Calculated properties

Q: What does r²SCAN+rVV10 give for InS2Tl3 (space group P31m)?
A: The unit-cell volume (18 atoms) is 504.4 Å³ and the volume per atom is 28.02 Å³.

Task: estimate the r²SCAN result for Ba2FeIO6 (space group Fm-3m).
Answer: unit-cell volume 563.6 Å³ and number of atoms in the cell 40

Q: What does PBEsol give for AuCl3K4 (space group Pm-3m)?
A: The unit-cell volume is 256.0 Å³ and the number of atoms in the cell is 8.

Q: What does MACE-MPA-0 (machine-learned potential) give for CuSe2Tl (space group I-42d)?
A: The unit-cell volume is 425.4 Å³ and the number of formula units Z is 4.

Task: estimate the r²SCAN result for Sc2SbS (space group R-3m).
Answer: unit-cell volume (hexagonal axes, Z = 3) 255.6 Å³

Q: What does LDA give for FeNi3 (space group I4/mmm) (remark: not the ground state; doubtful)?
A: The unit-cell volume is 81.36 Å³, the number of formula units Z is 2 and the volume per atom is 10.17 Å³.

Task: estimate the r²SCAN+rVV10 result for MoOI3Cl (space group Cm).
Answer: unit-cell volume (Z = 2) 343.6 Å³ and volume per atom 28.63 Å³

Q: What does PBEsol give for Hf3P4 (space group R-3m)?
A: The unit-cell volume (hexagonal axes) is 361.3 Å³, the number of formula units Z is 3 and the volume per atom is 17.21 Å³.

Task: estimate the SevenNet-l3i5 (machine-learned potential) result for ordered Al0.5Ga0.5N (space group P-3m1).
Answer: unit-cell volume 108.8 Å³, number of atoms in the cell 12 and volume per atom 9.070 Å³

Q: What does MS2 give for Mg5CdO6 (space group C2/m)?
A: The unit-cell volume is 238.9 Å³ and the number of formula units Z is 2.

Q: What does PBEsol give for C3Nb3TaV2 (space group P3m1)?
A: The unit-cell volume (Z = 1) is 114.8 Å³.

Task: estimate the PBE result for BaAl4 (space group I4/mmm).
Answer: unit-cell volume (10 atoms) 236.5 Å³

Q: What does r²SCAN give for Ge5SiSn4 (space group Cm)?
A: The unit-cell volume is 541.4 Å³ and the number of formula units Z is 2.

Task: estimate the r²SCAN result for ordered Mg0.25Zn0.75O (space group Pm).
Answer: unit-cell volume 189.4 Å³ and number of atoms in the cell 16

Q: What does HSE06 give for Ca4IrO6 (space group R-3c)?
A: The unit-cell volume (hexagonal axes) is 842.2 Å³, the number of formula units Z is 6 and the volume per atom is 12.76 Å³.

Q: What does PBEsol give for Np2Se5 (space group P42/nmc)?
A: The unit-cell volume is 300.4 Å³ and the number of atoms in the cell is 14.